DFT results

According to MACE-MPA-0 (machine-learned potential), CdCoO2 (Cmmm) has a volume of the unit cell of 97.46 Å³ and a number of formula units Z of 2.

According to DFT-r2SCAN, ordered Ti2Ga2.5Al0.5 (P4/m) has a volume of the unit cell (10 atoms) of 154.3 Å³.

According to r²SCAN+rVV10, CaYSb (I4/mmm) has a volume of the unit cell of 343.8 Å³ and a number of formula units Z of 4.

According to DFT-r2SCAN, AgIn2S3I (Cm) has a volume of the unit cell (14 atoms) of 398.0 Å³.

According to DFT-r2SCAN, Gd3ONTe2 (Pnma) has a volume of the unit cell (Z = 4) of 673.1 Å³.

According to DFT-PBEsol, Ba2HfO4 (I4/mmm) has a volume of the unit cell of 228.0 Å³ and a number of atoms in the cell of 14.

At the r²SCAN+rVV10 level, Cs2RbRhO2 (Pnnm) shows a volume of the unit cell (Z = 2) of 323.4 Å³.

At the vdW-DF3-opt2 level, Th3P4-type Nd3Te4 shows a volume of the unit cell of 847.0 Å³, a number of formula units Z of 4 and a volume per atom of 30.25 Å³.

According to r²SCANh, Bi7ScGe6O24 (R3) has a volume of the unit cell (hexagonal axes) of 1711 Å³ and a number of atoms in the cell of 114.

At the DFT-r2SCAN level, chalcopyrite CuInSe2 (I-42d) shows a volume of the unit cell (Z = 4) of 393.4 Å³.

At the r²SCAN+U level, Mn3Fe2SiO8 (R3m) shows a volume of the unit cell (hexagonal axes) of 454.0 Å³ and a number of formula units Z of 3.

According to DFT-r2SCAN, V3CN (P1) has a volume of the unit cell of 198.2 Å³ and a number of atoms in the cell of 20.

According to PET-OMAD-S (machine-learned potential), Ca4Cu8PbGeAs6 (I-42m) has a volume of the unit cell of 711.6 Å³ and a number of formula units Z of 2.

According to HSE06+D3, SrLaPTe (P4/nmm) has a volume of the unit cell of 243.4 Å³, a number of atoms in the cell of 8 and a volume per atom of 30.43 Å³.

At the MACE-MPA-0 (machine-learned potential) level, kesterite-type Cu2ZnSiSe4 shows a volume of the unit cell (Z = 2) of 350.3 Å³.

At the rigid-ion Morse (force field) level, Ge2SnSiO8 (Immm) shows a volume of the unit cell (24 atoms) of 235.4 Å³.

At the DFT-PBEsol level, dhcp Al (P6_3/mmc) shows a volume of the unit cell (4 atoms) of 64.95 Å³.

At the DFT-PBEsol level, Pd10Pb2BiSb (I4/mmm) shows a volume of the unit cell (Z = 2) of 496.9 Å³.

According to r²SCAN+rVV10, Ca2CrCl6 (P-1) has a volume of the unit cell (9 atoms) of 217.8 Å³.

At the PBE+U level, CsNiW2O8 (P-3m1) shows a volume of the unit cell of 245.2 Å³, a number of formula units Z of 1 and a volume per atom of 20.43 Å³.

At the DFT-r2SCAN level, RbBa7Zr8O24 (Pm-3m) shows a volume of the unit cell of 596.0 Å³ and a number of atoms in the cell of 40.

At the DFT-r2SCAN level, MnCo5 (Cmmm) shows a volume of the unit cell of 136.3 Å³ and a number of atoms in the cell of 12.

According to DFT-PBEsol, TiAl (P-6m2) has a volume of the unit cell (Z = 1) of 32.77 Å³.

At the DFT-PBEsol level, V3Al (Cmmm) shows a volume of the unit cell (Z = 2) of 107.7 Å³.